We ran PET-MAD-S 1.6+D3(BJ) (machine-learned potential) on tetragonal AlN [#136] ((110) plane strained biaxially by +2%) and found that its mean κ_lat (T = 300 K) is 185.3 W/(m K), its phonon thermal conductivity κ_ph in the plane normal to c at room temperature is 158.0 W/(m K), its lattice thermal conductivity κ_L along c at room temperature is 239.8 W/(m K) and its isotropic average of the lattice thermal conductivity tensor at room temperature in the absence of isotopic disorder is 185.4 W/(m K). Experimentally, unstrained AlN (P63mc) has a thermal conductivity of 170 W/(m K) (manufacturer's data). Experimentally, unstrained AlN (phase not stated) has a thermal conductivity of 209 W/(m K) (ceramic, sintered with 5% Y2O3 + 1.0% C, yttrium aluminate second phase) and a thermal conductivity of 180 W/(m K) (ceramic, sintered with 8% Y2O3, yttrium aluminate second phase).